DFT-r2SCAN run on Cu8O11 (Fdd2), (310) surface finished: work function = 6.29 eV
DFT-r2SCAN run on AlZr6N4 (Cmcm) finished: volume per atom = 14.4 Å3/atom
PBEsol+U run on Pb₂NiF₆ (P-3m1, No. 164) finished: net magnetic moment μ = 0.22 μB per atom
DFT-HSE06 run on Sr5Ca3Co6Fe2O24 (P1) finished: maximum absolute site-projected moment within Fe spheres = 3.40 μ_B, maximum absolute site-projected moment within Co spheres = 2.73 μ_B, maximum absolute site-projected moment within O spheres = 0.22 μ_B
DFT-r2SCAN run on Ag₃Au₈Al₂ (P2/m, No. 10) finished: CIE L* = 91, CIE a* = -2, CIE 1976 b* coordinate = 8, C* = 8
DFT-HSE06 run on Tl₃Ac₂NpTe₆ (C2/m, No. 12) finished: computed Eg = 1.46 eV
r²SCAN+U run on In₂NpI₄Br₂ (C2/m, No. 12) finished: net magnetic moment μ = 0.00 μB per atom
DFT-r2SCAN run on Y₂TiN₃ (I4/mmm, No. 139) finished: crystal density = 5.71 g/cm³, formation energy with respect to competing phases = 186 meV per atom, cohesive energy per atom = 6.32 eV atom⁻¹, DOS at EF = 0.26 per eV per atom